Simulation summary

At the r2SCAN+U level, tetragonal CoFeCrO4 [P4122] shows a magnetisation μ_0M of 0.31 T. As measured, CoFeCrO4 (spinel, Fd-3m) has a saturation moment per atom of 0.143 μB (4 K).
At the DFT-r2SCAN level, rhombohedral Hf2CuAl3 [R-3m] shows a magnetisation μ_0M of 0.073 T and a spin polarization of the density of states at the Fermi level of -17 %.
At the DFT-r2SCAN level, monoclinic K3PuO4(OH)2·2H2O [P21/c] shows a magnetisation μ_0M of 0.054 T.
At the r2SCAN+U level, monoclinic Np2O2Cl5 [C2/m] shows a magnetisation μ_0M of 0.24 T and a spin polarization of the density of states at the Fermi level of 100 %.
At the DFT-r2SCAN level, tetragonal HfFeRh4Zn2 [P4/mmm] shows a magnetisation μ_0M of 0.45 T and a spin polarization of the density of states at the Fermi level of 7 %.
At the DFT-r2SCAN level, tetragonal BaMgRhGa2 [P4/mmm] shows a magnetisation μ_0M of 0.049 T and a spin polarization of the density of states at the Fermi level of -24 %.
At the DFT-r2SCAN level, orthorhombic TiV5Mn6 [Cmmm] shows a magnetisation μ_0M of 0.15 T and a spin polarization of the density of states at the Fermi level of -2 %.
At the r2SCAN+rVV10 level, monoclinic Ba4NiPd [C2/c] shows a magnetisation μ_0M of 0.017 T and a spin polarization of the density of states at the Fermi level of -3 %.